CsNaCeBr6 (space group P-31c) | r²SCAN+rVV10 | nearest-neighbour Ce–Br distance: 2.79 Å | nearest-neighbour Na–Br distance: 2.92 Å | nearest-neighbour Cs–Br distance: 3.56 Å